Al₇O₃N₅ (R3m, #160) was studied in DFT-r2SCAN, where its shear modulus equals 122 GPa and its Young's modulus equals 308 GPa.